LiCrVTe3 (space group R-3) by r2SCAN+rVV10 => energy of formation -0.68 eV per atom